G₀W₀@HSE06 with spin-orbit coupling predicts that In2CdSiAs4 (I-42m, no. 121) has a signed inversion gap at the G0W0 level (negative when bands are inverted) of 1.08 eV and a G₀W₀ margin of the topological class of 1.08 eV.